Computed values

crystal	space group	case	functional	remark	result
Cu3NiAl6	Amm2	-	MACE-MPA-0 (machine-learned potential)	-	highest phonon frequency at q = 0 for the cell used in the calculation 319.4 cm^-1
C10H10AgF6N4PS	P2_12_12, #18	-	r2SCAN+rVV10	-	average F Bader charge -0.83 e
Sr3Te2S	I4/mmm, #139	interstitial S	r2SCAN+rVV10 with HSE06 band edges	further charges may be stable	ZPL for capture of a valence-band hole (initial charge state -2) 1.77 eV; relaxation energy for hole capture in charge state -2 0.88 eV; mean energy of the phonons coupled to hole capture by a centre of charge -2 22 meV; lower bound to the Huang-Rhys S factor for hole capture at a centre in charge state -2 40.7; classical barrier ΔEb for non-radiative hole capture in the -2 charge state 0.23 eV; peak emission energy Eem for hole capture at charge -2 (if radiative) 0.89 eV
Ni4FeMn3	P2/m, #10	-	PET-OMat-S (machine-learned potential)	-	bulk modulus 147 GPa
Pt2RhMg3	P-3m1, #164	-	r²SCAN	-	Drude plasma frequency 5.47 eV; √⟨v_F²⟩ 10.2 ×10⁵ m/s; product of resistivity and mean free path 17.7 ×10⁻¹⁶ Ω m²; ωp,min 5.22 eV; ħω_p (max) 5.59 eV; electrical resistivity times electron mean free path (ρ·λ) for transport along the best axis 16.9 ×10⁻¹⁶ Ω m²
ScFe2Ga2C	P4/mmm	-	r²SCAN	metallic, and in good metals electrons carry most of the heat	ratio of bulk to shear moduli (K/G) 1.79; longitudinal sound velocity 5.95 km s⁻¹; transverse wave speed cT 3.37 km s⁻¹; average sound velocity 3.74 km s⁻¹; ΘD 470 K; minimum lattice thermal conductivity κ_min 1.3 W/m-K
CaZn2P2(0001) (P-3m1) on top of GaAs(111)B (F-43m)	-	-	r2SCAN+rVV10	-	W_sep 1.10 J/m2; minimum atom–atom distance between film and substrate 2.24 Å; dipole potential step across the interface 0.179 eV
Cu3YCa	Cmcm, #63	-	r²SCAN	-	ε″ (interband, 3 eV) 7.0; ε″ (interband, 5 eV) 3.7
YLaCd4	F-43m, #216	constrained to the Mg4LaY lattice	HSE03	-	calculated band gap Eg 0.00 eV
AlWO4	C2/m, #12	(100) biaxial strain, ε = +1%	DD-r2SCANH	-	calculated lowest direct band-gap energy E_dir 2.748 eV
IrO2H5Cl6	C2/c, #15	-	r2SCAN+rVV10	-	occupation n_3p per Cl atom 5.3; occupied Cl 3p band centre relative to the VBM -2.20 eV
scheelite-type VLuO4	-	H interstitial	DD-RSH-CAM	-	ε(+1/0) − Ev 2.47 eV; Ec − ε(+1/0) 2.89 eV
InBa2O3F	P4/nmm, #129	Ba vacancy, multiplicity 2, Wyckoff letter c, fractional position 0.25, 0.25, 0.38	DD-RSH-CAM	further charges may be stable	ε(+2/-1) − Ev 0.89 eV; Ec − ε(+2/-1) 4.21 eV; ε(-1/-2) − Ev 1.48 eV; Ec − ε(-1/-2) 3.62 eV
ordered Mg0.5Cd0.5Se	Pc, #7	-	r²SCAN	-	average nearest-neighbor distance around Se (CN = 4) 2.632 Å
Cs2HgBr2F2	I4/mmm	-	r2SCAN+rVV10	-	electron DOS mass mde 0.54 mₑ; Nc at 300 K 1e+19 cm⁻³; splitting between the lowest and second-lowest conduction bands 3.62 eV; effective mass (holes) 2.5 mₑ; m*_DOS,h 3.9 mₑ; NV (300 K) 2e+20 cm⁻³
amorphous Hf68Nb21Bi11 oxide	-	-	r2SCAN+rVV10	a learned potential made the glass	mass density (ρ) 8.071 g cm⁻³; E 117.627 GPa; average cation coordination 6.113; mean bond length 2.099 Å; per-atom formation energy -3.310 eV per atom
Cs3Cl2Br	P-3m1, #164	-	HSE06@PBE	-	calculated band gap Eg 5.67 eV
AuRb	Pm-3m, #221	-	r²SCAN	-	static relative permittivity 8.5
Pt2NiSi2	P-1, #2	-	r²SCAN	metallic, and in good metals electrons carry most of the heat	ratio of bulk to shear moduli (K/G) 4.45; longitudinal sound velocity 4.67 km s⁻¹; transverse wave speed cT 1.94 km s⁻¹; average sound velocity 2.20 km s⁻¹; ΘD 270 K; minimum lattice thermal conductivity κ_min 0.81 W/m-K
skutterudite RhAs3	-	-	r2SCAN+SOC	The undoped crystal's own electrons and holes change the coefficient by 10 μV/K or more up to 10¹⁸ per cm³ at 300 K, up to 10¹⁹ at 600 K and up to 10¹⁹ at 900 K, and the second set's often at heavier doping and lower temperature too. Those values hang on the gap, and on giving electrons and holes the same relaxation time. r2SCAN can close a real gap. HSE06 gives these bands a gap of 0.04 eV	Seebeck coefficient α at 300 K without doping 29 μV K⁻¹; Seebeck coefficient α at 600 K without doping 31 μV K⁻¹; Seebeck coefficient α at 900 K without doping 31 μV K⁻¹
SnSiO4	Cmcm	-	r²SCAN	-	calculated smallest direct band-gap energy Eg,dir 2.79 eV
SnBr4·5H2O	C2/c, #15	-	r2SCAN+rVV10	-	single-crystal elastic constant C44 8.5 GPa; single-crystal elastic constant C55 8.6 GPa; single-crystal elastic constant C66 4.6 GPa; single-crystal elastic constant C15 -1.7 GPa; single-crystal elastic constant C25 0.6 GPa; single-crystal elastic constant C35 -5.2 GPa
SrInS2Cl	C2/m	-	r²SCAN	-	mean distance d_avg of the 5 nearest atoms from the In site 2.621 Å
TiCrMgS4	Imma, #74	-	r²SCAN	has imaginary modes	lowest phonon frequency ω_min (imaginary shown as negative) -216 cm^-1
GaBa2Ge	P2_1/m, #11	-	r²SCAN	-	average Ba Bader charge 1.14 e; average Ga Bader charge -0.85 e; average Ge Bader charge -1.43 e
TaCl4	C2/m, #12	-	HSE06, corrected for spin-orbit coupling	-	calculated band gap Eg 2.26 eV
In2BeSi5S12	P1, #1	-	r²SCAN	-	magnetization M 0.00 μ_B/atom
NbCoGe2	P4/nmm, #129	neutral antisite Ge on the Co sublattice, 32-site supercell, all Δμ = 0 relative to the elemental phases	GGA-PBEsol	-	defect formation energy 1.36 eV
ZnNa2GeO4	Pc, #7	-	r²SCAN	-	static relative permittivity 6.1
Al3Ga3P5As	P3m1, #156	-	DD-RSH-CAM	-	calculated band gap Eg 2.15 eV
In(101)–C-terminated WC(0001) interface	-	-	r2SCAN+rVV10	-	W_sep 2.89 J/m2; min(W_sep, 2γ_metal) 1.03 J/m2; contact angle θ 0 deg; separation between the metal and substrate slabs 1.68 Å
ScCu2F8	C2/m, #12	-	r²SCAN	-	bulk modulus 80 GPa